Crystal  Space group  Method  Remark  Result
zinc aluminum telluride  I-4, No. 82  r2SCAN+SOC  -  undoped electrical conductivity over relaxation time at 900 K 7.5e-05 ×10¹⁸ per Ω m s
ZnSiAsP  I212121  HSE06+SOC  -  undoped electrical conductivity over relaxation time at 900 K 0.00012 ×10¹⁸ per Ω m s
trisilver phosphate  C2/c, No. 15  HSE06+SOC  -  undoped electrical conductivity over relaxation time at 900 K 0.00014 ×10¹⁸ per Ω m s
MoO3  Cmcm  r2SCAN+SOC  The undoped crystal's own electrons and holes change the coefficient by 10 μV/K or more up to 10¹⁸ per cm³ at 300 K, up to 10²⁰ at 600 K and up to 10²⁰ at 900 K, and the second set's often at heavier doping and lower temperature too. Those values, of which some even have their sign reversed, hang on the gap, and on giving electrons and holes the same relaxation time. r2SCAN usually makes a gap too narrow. HSE06 gives these bands a gap of 1.10 eV  undoped electrical conductivity over relaxation time at room temperature 0.013 ×10¹⁸ per Ω m s; undoped electrical conductivity over relaxation time at 600 K 0.75 ×10¹⁸ per Ω m s; undoped electrical conductivity over relaxation time at 900 K 3.4 ×10¹⁸ per Ω m s